DFT results

r2SCAN+U predicts that barium copper oxide (BaCu6O4) (No. 52) has a total spin moment per formula unit of 0.00 μB.